DFT results

CmIr3P (I4mm, #107) | DFT (r2SCAN) | formation enthalpy with spin-orbit coupling -0.799 eV/atom | N(EF) with SOC 0.62 per eV per atom